Calculated properties

crystal  symmetry  system  functional  lattice thermal conductivity at a crystallite size of 100 nm [W/m-K]  CV per unit volume [MJ/(m³ K)]
MgCoP4O12  C2/c  at 600 K  r²SCAN+U  1.4  2.96